orthorhombic Bi2Mg2Ba (Fddd); r²SCAN+rVV10; Ba-site V_zz: -5.31 ×10²¹ V/m²; (V_xx − V_yy)/V_zz at the Ba site: 0.89; Ba quadrupolar coupling constant C_Q (absolute value): 30.3 MHz; highest-frequency Ba NQR line: 17.0 MHz; Mg-site V_zz: -0.31 ×10²¹ V/m²; (V_xx − V_yy)/V_zz at the Mg site: 0.10
rhombohedral NaRb4At5 (R-3m); r²SCAN+rVV10; Na-site V_zz: 0.24 ×10²¹ V/m²; (V_xx − V_yy)/V_zz at the Na site: 0.00; Na quadrupolar coupling constant C_Q (absolute value): 0.598 MHz; highest-frequency Na NQR line: 0.299 MHz
monoclinic In2Pt2Pd5 (C2/m); r²SCAN; In-site V_zz: -4.00 ×10²¹ V/m²; (V_xx − V_yy)/V_zz at the In site: 0.37; In quadrupolar coupling constant C_Q (absolute value): 74.6 MHz; highest-frequency In NQR line: 12.3 MHz
triclinic C17H13NO3 (P-1); r²SCAN+rVV10; N-site V_zz: -7.25 ×10²¹ V/m²; (V_xx − V_yy)/V_zz at the N site: 0.08; N quadrupolar coupling constant C_Q (absolute value): 3.58 MHz; highest-frequency N NQR line: 2.76 MHz
Fe2MnGa (Immm); r²SCAN; Fe-site V_zz: -2.91 ×10²¹ V/m²; (V_xx − V_yy)/V_zz at the Fe site: 0.97; Mn-site V_zz: -5.64 ×10²¹ V/m²; (V_xx − V_yy)/V_zz at the Mn site: 0.44; Mn quadrupolar coupling constant C_Q (absolute value): 45.0 MHz; highest-frequency Mn NQR line: 13.0 MHz
monoclinic Nb2Zr4C3P3 (C2/c); r²SCAN; Nb-site V_zz: 1.76 ×10²¹ V/m²; (V_xx − V_yy)/V_zz at the Nb site: 0.67; Nb quadrupolar coupling constant C_Q (absolute value): 13.6 MHz; highest-frequency Nb NQR line: 2.18 MHz
orthorhombic GaCuFrF6 (Imma); r²SCAN; Fr-site V_zz: 8.75 ×10²¹ V/m²; (V_xx − V_yy)/V_zz at the Fr site: 0.18; Cu-site V_zz: 28.0 ×10²¹ V/m²; (V_xx − V_yy)/V_zz at the Cu site: 0.00; Cu quadrupolar coupling constant C_Q (absolute value): 149 MHz; highest-frequency Cu NQR line: 74.5 MHz
Y2OSe2 (Ibam); r²SCAN; Se-site V_zz: -2.64 ×10²¹ V/m²; (V_xx − V_yy)/V_zz at the Se site: 0.77
monoclinic GaCuAgF6 (C2/c); r²SCAN+U; Ga-site V_zz: -1.90 ×10²¹ V/m²; (V_xx − V_yy)/V_zz at the Ga site: 0.81; Ga quadrupolar coupling constant C_Q (absolute value): 7.84 MHz; highest-frequency Ga NQR line: 4.33 MHz
rhombohedral LaLi2NaBr6 (R3); r²SCAN+rVV10; Na-site V_zz: 0.193 ×10²¹ V/m²; (V_xx − V_yy)/V_zz at the Na site: 0.00; Na quadrupolar coupling constant C_Q (absolute value): 0.485 MHz; highest-frequency Na NQR line: 0.242 MHz; La-site V_zz: 3.67 ×10²¹ V/m²; (V_xx − V_yy)/V_zz at the La site: 0.00
Ni20Al3B6 (Fm-3m); r²SCAN; B-site V_zz: 0.27 ×10²¹ V/m²; (V_xx − V_yy)/V_zz at the B site: 0.00; B quadrupolar coupling constant C_Q (absolute value): 0.265 MHz; highest-frequency B NQR line: 0.133 MHz
monoclinic TlGeAsTe3 (P2_1/m); r²SCAN+rVV10; Tl-site V_zz: 6.96 ×10²¹ V/m²; (V_xx − V_yy)/V_zz at the Tl site: 0.99; Ge-site V_zz: -5.48 ×10²¹ V/m²; (V_xx − V_yy)/V_zz at the Ge site: 0.48; Ge quadrupolar coupling constant C_Q (absolute value): 26.0 MHz; highest-frequency Ge NQR line: 4.25 MHz
monoclinic Mo2W5Nb5 (C2/m); r²SCAN; Mo-site V_zz: 1.28 ×10²¹ V/m²; (V_xx − V_yy)/V_zz at the Mo site: 0.10; Mo quadrupolar coupling constant C_Q (absolute value): 0.679 MHz; highest-frequency Mo NQR line: 0.203 MHz
orthorhombic CuYBaTe2Se (Cmcm); r²SCAN+rVV10; Se-site V_zz: 10.1 ×10²¹ V/m²; (V_xx − V_yy)/V_zz at the Se site: 0.58
C15H13Cl2CoN5S (P-1); r²SCAN+rVV10; Co-site V_zz: 4.40 ×10²¹ V/m²; (V_xx − V_yy)/V_zz at the Co site: 0.64; Co quadrupolar coupling constant C_Q (absolute value): 44.7 MHz; highest-frequency Co NQR line: 9.16 MHz; S-site V_zz: 22.2 ×10²¹ V/m²; (V_xx − V_yy)/V_zz at the S site: 0.26
YNi6Zn6 (Immm); r²SCAN; Y-site V_zz: 1.28 ×10²¹ V/m²; (V_xx − V_yy)/V_zz at the Y site: 0.22
rhombohedral MnHgSe2 (R-3m); r²SCAN+rVV10; Mn-site V_zz: 0.01 ×10²¹ V/m²; (V_xx − V_yy)/V_zz at the Se site: 0.00
Ca3BN3 (P63/m); r²SCAN; Ca-site V_zz: 5.71 ×10²¹ V/m²; (V_xx − V_yy)/V_zz at the Ca site: 0.26; Ca quadrupolar coupling constant C_Q (absolute value): 5.63 MHz; highest-frequency Ca NQR line: 1.20 MHz; B-site V_zz: 2.34 ×10²¹ V/m²; (V_xx − V_yy)/V_zz at the B site: 0.00
orthorhombic LiB13C2 (Imma); r²SCAN; Li-site V_zz: -0.114 ×10²¹ V/m²; (V_xx − V_yy)/V_zz at the Li site: 0.29; Li quadrupolar coupling constant C_Q (absolute value): 0.110 MHz; highest-frequency Li NQR line: 0.056 MHz; C-site V_zz: -1.66 ×10²¹ V/m²; (V_xx − V_yy)/V_zz at the C site: 0.18
monoclinic ScN3O9 (P2_1/c); r²SCAN+rVV10; Sc-site V_zz: -2.44 ×10²¹ V/m²; (V_xx − V_yy)/V_zz at the Sc site: 0.93; Sc quadrupolar coupling constant C_Q (absolute value): 13.0 MHz; highest-frequency Sc NQR line: 2.52 MHz
monoclinic ZnAu3Ca2 (Cm); r²SCAN; Zn-site V_zz: 4.48 ×10²¹ V/m²; (V_xx − V_yy)/V_zz at the Zn site: 0.00; Zn quadrupolar coupling constant C_Q (absolute value): 13.2 MHz; highest-frequency Zn NQR line: 3.97 MHz
monoclinic Co3Y2Si5 (C2/c); r²SCAN; Y-site V_zz: -1.72 ×10²¹ V/m²; (V_xx − V_yy)/V_zz at the Y site: 0.32
monoclinic RbC4O2N2H3S (C2/m); r²SCAN; Rb-site V_zz: -4.01 ×10²¹ V/m²; (V_xx − V_yy)/V_zz at the Rb site: 0.64; Rb quadrupolar coupling constant C_Q (absolute value): 12.9 MHz; highest-frequency Rb NQR line: 6.90 MHz; O-site V_zz: -12.1 ×10²¹ V/m²; (V_xx − V_yy)/V_zz at the O site: 0.94
Ti2FePd (P4/mmm); r²SCAN; Pd-site V_zz: -5.11 ×10²¹ V/m²; (V_xx − V_yy)/V_zz at the Pd site: 0.00; Pd quadrupolar coupling constant C_Q (absolute value): 81.6 MHz; highest-frequency Pd NQR line: 24.5 MHz
monoclinic ReK2RbCs2O6 (C2/m); r²SCAN; Re-site V_zz: 2.76 ×10²¹ V/m²; (V_xx − V_yy)/V_zz at the Re site: 0.01; Re quadrupolar coupling constant C_Q (absolute value): 130 MHz; highest-frequency Re NQR line: 38.9 MHz
monoclinic InLaBa2Te4 (P2/m); r²SCAN+rVV10; La-site V_zz: -5.99 ×10²¹ V/m²; (V_xx − V_yy)/V_zz at the La site: 0.41; La quadrupolar coupling constant C_Q (absolute value): 29.8 MHz; highest-frequency La NQR line: 6.29 MHz; In-site V_zz: 0.72 ×10²¹ V/m²; (V_xx − V_yy)/V_zz at the In site: 0.27
monoclinic PaCs5S5 (C2); r²SCAN+rVV10; Pa-site V_zz: 56.9 ×10²¹ V/m²; (V_xx − V_yy)/V_zz at the Pa site: 0.08
cubic Rh2Ca (Fd-3m); r²SCAN; Ca-site V_zz: 0.00 ×10²¹ V/m²; Rh-site V_zz: -0.04 ×10²¹ V/m²
C12H20Cl2N2OPt (P-1); r²SCAN+rVV10; O-site V_zz: 17.5 ×10²¹ V/m²; (V_xx − V_yy)/V_zz at the O site: 0.71; O quadrupolar coupling constant C_Q (absolute value): 10.8 MHz; highest-frequency O NQR line: 3.00 MHz
tetragonal AlZn2Hf3 (P4/mmm); r²SCAN; Zn-site V_zz: -1.89 ×10²¹ V/m²; (V_xx − V_yy)/V_zz at the Zn site: 0.00; Zn quadrupolar coupling constant C_Q (absolute value): 5.56 MHz; highest-frequency Zn NQR line: 1.67 MHz; Al-site V_zz: -2.16 ×10²¹ V/m²; (V_xx − V_yy)/V_zz at the Al site: 0.00
trigonal Hf2InBa3O9 (P-3m1); r²SCAN; In-site V_zz: -0.48 ×10²¹ V/m²; (V_xx − V_yy)/V_zz at the In site: 0.00; In quadrupolar coupling constant C_Q (absolute value): 8.88 MHz; highest-frequency In NQR line: 1.48 MHz; Hf-site V_zz: 0.07 ×10²¹ V/m²; (V_xx − V_yy)/V_zz at the Hf site: 0.00
cubic Ga2Ni21B6 (Fm-3m); r²SCAN; Ga-site V_zz: 0.00 ×10²¹ V/m²; B-site V_zz: 0.25 ×10²¹ V/m²; (V_xx − V_yy)/V_zz at the B site: 0.00; B quadrupolar coupling constant C_Q (absolute value): 0.246 MHz; highest-frequency B NQR line: 0.123 MHz